Compound; Symmetry; System; Method; Remark; Result
rhombohedral Co₂FeSnO₆; R3, #146; T = 600 K; r2SCAN+U; -; "lattice thermal conductivity 6.4 W/(m K); isotopically pure lattice thermal conductivity 6.4 W/(m K); lattice thermal conductivity in 100 nm grains 4.3 W/(m K); lattice thermal diffusivity 1.7 mm²/s; isochoric heat capacity 3.71 MJ/(m³ K); heat capacity weighted anharmonic linewidth percent of frequency 2.8"
HoMoO4Cl; C2/m; at 300 K; r²SCAN; -; "lattice thermal conductivity 1.9 W/(m K); isotopically pure lattice thermal conductivity 2.0 W/(m K); lattice thermal conductivity in 100 nm grains 1.7 W/(m K); lattice thermal diffusivity 1.0 mm²/s; isochoric heat capacity 1.92 MJ/(m³ K); heat capacity weighted anharmonic linewidth percent of frequency 4.6"
rhombohedral SrNi₂V₂O₈; R3̄, #148; T = 300 K; r2SCAN+U; -; "lattice thermal conductivity 1.8 W/(m K); isotopically pure lattice thermal conductivity 1.8 W/(m K); isochoric heat capacity 2.61 MJ/(m³ K)"
cubic MgCoCr₄O₈; F4̄3m, #216; T = 600 K; r2SCAN+U; -; "lattice thermal conductivity 20 W/(m K); isotopically pure lattice thermal conductivity 21 W/(m K); lattice thermal conductivity in 100 nm grains 10 W/(m K); lattice thermal diffusivity 5.6 mm²/s; isochoric heat capacity 3.64 MJ/(m³ K); heat capacity weighted anharmonic linewidth percent of frequency 1.1"
NaTm(SO4)2; P21/m; at 300 K; r²SCAN; -; "lattice thermal conductivity (a) 2.1 W/(m K); lattice thermal conductivity (b) 2.0 W/(m K); lattice thermal conductivity (c) 0.92 W/(m K)"
orthorhombic InAsSe; Pnma, #62; T = 300 K; r2SCAN+rVV10; -; "lattice thermal conductivity (a) 4.2 W/(m K); lattice thermal conductivity (b) 11 W/(m K); lattice thermal conductivity (c) 0.95 W/(m K)"
cubic Ba₂SrSeO₆; Fm3̄m, #225; T = 600 K; r²SCAN; -; "lattice thermal conductivity 1.7 W/(m K); isotopically pure lattice thermal conductivity 1.7 W/(m K); lattice thermal conductivity in 100 nm grains 1.6 W/(m K); lattice thermal diffusivity 0.64 mm²/s; isochoric heat capacity 2.64 MJ/(m³ K); heat capacity weighted anharmonic linewidth percent of frequency 5.8"
monoclinic Ag₂Mn₃S₆; C2/m, #12; T = 300 K; r²SCAN; "metallic, and in good metals electrons carry most of the heat; the lattice part leaves out scattering by electrons, so may be too high"; "lattice thermal conductivity (a) 1.0 W/(m K); lattice thermal conductivity (b) 1.5 W/(m K); lattice thermal conductivity (c) 0.80 W/(m K)"
tetragonal Ra₂PbO₄; I4/mmm, #139; T = 300 K; r²SCAN; -; "lattice thermal conductivity 2.7 W/(m K); isotopically pure lattice thermal conductivity 2.7 W/(m K); lattice thermal conductivity in 100 nm grains 2.0 W/(m K); lattice thermal diffusivity 1.4 mm²/s; isochoric heat capacity 1.97 MJ/(m³ K); heat capacity weighted anharmonic linewidth percent of frequency 4.9"
β-LiFePO₄; -; T = 300 K; r2SCAN+U; -; "lattice thermal conductivity (a) 6.5 W/(m K); lattice thermal conductivity (b) 6.7 W/(m K); lattice thermal conductivity (c) 6.9 W/(m K)"
tetragonal ZnNiGeO₄; P4₁22, #91; T = 600 K; r2SCAN+U; -; "lattice thermal conductivity 9.4 W/(m K); isotopically pure lattice thermal conductivity 9.5 W/(m K); lattice thermal conductivity in 100 nm grains 5.5 W/(m K); lattice thermal diffusivity 2.5 mm²/s; isochoric heat capacity 3.73 MJ/(m³ K); heat capacity weighted anharmonic linewidth percent of frequency 2.6"
orthorhombic MnAl₂O₄; Imma, #74; T = 300 K; r2SCAN+U; -; "lattice thermal conductivity 15 W/(m K); isotopically pure lattice thermal conductivity 15 W/(m K); lattice thermal conductivity in 100 nm grains 8.6 W/(m K); lattice thermal diffusivity 5.1 mm²/s; isochoric heat capacity 2.97 MJ/(m³ K); heat capacity weighted anharmonic linewidth percent of frequency 1.4"